Computed values

Compound; Space group; Case; Method; Transition level above valence band (+1/0) [eV]; Transition level below conduction band (+1/0) [eV]
Ag2 Ba1 S2; P3̄m1, No. 164; Cl atom occupying a S lattice site; hybrid DFT (HSE06); 1.95; 0.01